Calculated properties

AuSO4 [Pbca] was studied in r2SCAN+rVV10, where its volumetric mass density equals 5.63 g/cm³, its energy relative to competing phases equals -119 meV per atom and its crystal binding energy relative to isolated atoms equals 3.99 eV per atom.